Calculated properties

Mg₈IrBi₂ (C2/m); DFT (r2SCAN); bare plasma frequency ωpl: 4.09 eV; Fermi velocity vF (rms): 7.26 ×10⁵ m/s; ρλ: 22.7 ×10⁻¹⁶ Ω m²; smallest principal plasma frequency: 3.15 eV; largest principal plasma frequency: 4.54 eV; ρλ product along the best axis: 19.2 ×10⁻¹⁶ Ω m²
NiSnS (Pca2₁); DFT (r2SCAN); bare plasma frequency ωpl: 0.84 eV; Fermi velocity vF (rms): 2.15 ×10⁵ m/s; ρλ: 157 ×10⁻¹⁶ Ω m²; smallest principal plasma frequency: 0.63 eV; largest principal plasma frequency: 1.03 eV; ρλ product along the best axis: 111 ×10⁻¹⁶ Ω m²